First-principles data

- Li2Hf3N4 in P63mc: DFT-r2SCAN volume of the unit cell (18 atoms) 193.3 Å³
- cubic BaLaFe$_2$O$_6$ in Fm$\bar{3}$m: DFT-PBEsol volume of the unit cell (40 atoms) 458.4 Å³
- tetragonal Be$_4$Al$_3$B$_4$ in I4/mmm: DFT-PBEsol volume of the unit cell 192.5 Å³, number of atoms in the cell 22, volume per atom 8.750 Å³
- orthorhombic VAu$_2$ in Cmcm: MS2 volume of the unit cell 194.3 Å³, number of atoms in the cell 12
- tetragonal Y$_2$NBi in P4/nmm: DFT (LDA) volume of the unit cell (Z = 2) 175.7 Å³, volume per atom 21.96 Å³
- rhombohedral Ag$_3$AsO$_4$ in R3c: DFT-PBEsol volume of the unit cell (hexagonal axes) 681.9 Å³, number of atoms in the cell 48
- rhombohedral Ag$_2$SrCdCl$_6$ in R3: DFT-PBEsol volume of the unit cell (hexagonal axes) 749.0 Å³, number of formula units Z 3
- orthorhombic SrCaAuAl in Amm2: MACE-MPA-0 (machine-learned potential) volume of the unit cell 237.5 Å³, number of formula units Z 2, volume per atom 29.68 Å³
- monoclinic Sc$_6$Zr$_3$SO$_2$ in C2/m: DFT-r2SCAN volume of the unit cell 457.2 Å³, number of formula units Z 2
- tetragonal Mg$_2$SiO$_4$ in P$\bar{4}$2$_1$m: DFT-r2SCAN volume of the unit cell 363.2 Å³, number of formula units Z 4, volume per atom 12.97 Å³
- alpha-CsCl: DFT-r2SCAN volume of the unit cell (Z = 1) 70.98 Å³, volume per atom 35.49 Å³
- MgIn3 in I4/mmm: OFR2 volume of the unit cell (8 atoms) 189.4 Å³
- hexagonal SrAuAs in P6$_3$/mmc: DFT-r2SCAN volume of the unit cell 148.7 Å³, number of atoms in the cell 6
- tetragonal RbNaSe in P4/nmm: SCAN volume of the unit cell 184.3 Å³, number of formula units Z 2, volume per atom 30.72 Å³
- monoclinic ordered Hf$_{0.5}$Zr$_{2.5}$N$_2$ in Pm: PET-MAD-S 1.6 (machine-learned potential) volume of the unit cell 146.7 Å³, number of atoms in the cell 10
- tetragonal GeS in P4$_2$/n: r2SCAN+rVV10 volume of the unit cell 350.1 Å³, number of atoms in the cell 16
- hexagonal HfMoN$_2$ in P$\bar{6}$m2: DFT-PBEsol volume of the unit cell (4 atoms) 42.15 Å³, volume per atom 10.54 Å³
- hexagonal Ti$_4$AuAsP$_2$ in P$\bar{6}$m2: MS1 volume of the unit cell (8 atoms) 132.8 Å³
- LiPbF3 in Cmcm: DFT-r2SCAN volume of the unit cell (20 atoms) 282.8 Å³
- aurostibite (AuSb$_2$): DFT-r2SCAN volume of the unit cell 305.4 Å³, number of formula units Z 4
- hexagonal PuFe$_3$B$_2$ in P6/mmm: DFT-PBEsol (remark: doubtful) volume of the unit cell (6 atoms) 62.68 Å³, volume per atom 10.45 Å³
- ScInN2 in P4/mmm: PET-MAD-S 1.6 (machine-learned potential) volume of the unit cell 47.93 Å³, number of atoms in the cell 4
- tetragonal La$_2$Cu$_2$Ag in P4/mbm: DFT-r2SCAN volume of the unit cell (10 atoms) 233.4 Å³
- cubic CrFeCoCd in F$\bar{4}$3m: DFT-PBEsol volume of the unit cell 218.1 Å³, number of formula units Z 4
- rhombohedral Ca$_4$Pt$_3$ in R$\bar{3}$m: PET-OMat-S (machine-learned potential) volume of the unit cell (hexagonal axes, Z = 3) 511.6 Å³
- tetragonal BaGeCl$_4$ in P4/nmm: rev-vdW-DF2 volume of the unit cell (Z = 2) 320.5 Å³
- SrS2 in Pnma: DFT-PBEsol volume of the unit cell 319.3 Å³, number of formula units Z 4
- orthorhombic ScNiCu in Imma: r2SCAN+rVV10 volume of the unit cell (Z = 4) 166.5 Å³, volume per atom 13.88 Å³
- orthorhombic Pb$_2$MgO$_5$ in Cmcm: DFT-HSE06 volume of the unit cell (Z = 4) 459.2 Å³
- triclinic YSc$_{15}$In$_{16}$S$_{48}$ in P1: HSE06+D3 volume of the unit cell 1798 Å³, number of formula units Z 1, volume per atom 22.48 Å³
- rutile-type TeO$_2$: DFT-r2SCAN volume of the unit cell (6 atoms) 86.82 Å³, volume per atom 14.47 Å³
- rutile IrO$_2$: r2SCAN+D4 volume of the unit cell (6 atoms) 63.30 Å³, volume per atom 10.55 Å³